Computed values

Crystal; Space group; Functional; Result
Hg3As4O12; P-31m; r2SCAN; unit cell volume (19 atoms) 260.7 Å³
VGe2I6; C2/m; rVV10; "conventional cell volume 633.3 Å³; number of atoms in the cell 18"
LaTlSe2; Amm2; HSEsol; "unit cell volume 209.9 Å³; number of formula units Z 2"
RuSr3O5; C2/c; r2SCAN; "unit-cell volume 529.2 Å³; number of formula units Z 4"
Cs2Zr2O5; C2/m; r2SCAN; volume of the unit cell (Z = 2) 371.9 Å³
AlLa7; Fm-3m; r2SCAN; "unit cell volume (32 atoms) 1061 Å³; volume per atom 33.15 Å³"
PuCs2Br6; P-3m1; PET-OMat-S (machine-learned potential); "cell volume V 368.8 Å³; number of atoms in the cell 9"
Re2TaB; Cmcm; PBE; "unit cell volume 212.0 Å³; number of formula units Z 4"
Ga4Al2SeS5; Cm; rev-vdW-DF2; unit cell volume (24 atoms) 538.3 Å³
CdPb4S3Se2; R3m; MACE-MPA-0 (machine-learned potential); "cell volume (hexagonal axes) 809.6 Å³; number of formula units Z 3"
IrRuZrSi2; I-4m2; SevenNet-0 (machine-learned potential); "volume of the unit cell 156.9 Å³; number of formula units Z 2"
Al2O3; Pnma; PBEsol; cell volume V (20 atoms) 219.5 Å³